Calculated properties

According to HSE06 with spin–orbit coupling, Rh2WO6 in P42/mnm has a maximum hole effective mass over all directions of 2.7 mₑ, a m_h* (DOS) of 5.5 mₑ and a valence band effective density of states N_v at 300 K of 3.3e+20 cm^-3.